Calculated properties

Q: What does AM05 give for fcc calcium metal (space group Fm-3m)?
A: The total magnetic moment per atom is 0.0 μ_B/atom.

Q: What does HSE06 give for EuFCl (space group P4/nmm)?
A: The total magnetic moment per atom is 2.3 μ_B/atom.

Q: What does r2SCAN give for triclinic Cu2O6RhTi (space group P-1) (remark: the magnetic order is undecided)?
A: The total magnetic moment per atom is 0.1 μ_B/atom.

Q: What does r2SCAN+rVV10 give for tetragonal AsCsMg (space group P4/nmm)?
A: The total magnetic moment per atom is 0.0 μ_B/atom.

Q: What does r2SCAN+rVV10 give for rhombohedral LiNp3Te8Tl4 (space group R-3m)?
A: The total magnetic moment per atom is 0.6 μ_B/atom.

Task: estimate the r2SCAN result for tetragonal HfN2Ti (space group P4/mmm).
Answer: total magnetic moment per atom 0.0 μ_B/atom

Q: What does r2SCAN give for cubic Co3Ga (space group Fm-3m) (remark: doubtful)?
A: The total magnetic moment per atom is 1.3 μ_B/atom.

Task: estimate the r2SCAN+rVV10 result for LaPdSb3 (space group Pbcm).
Answer: total magnetic moment per atom 0.0 μ_B/atom